{"formula": "monoclinic Sr₂YRuO₆", "sg": "C2/m", "xc": "TM", "onset of the high-absorption region (α ≥ 10/μm) [eV]": 1.947, "reflectance at 589 nm [%]": 25.65, "refractive index at 589 nm": 2.905, "k at 589 nm": 0.617, "refractive index at 193 nm": 2.366, "k at 193 nm": 0.862}